Calculated properties

2H-S₂W by r2SCAN+rVV10 -> ε_static (polaron model input) 10.7, mean LO-phonon energy ELO 47 meV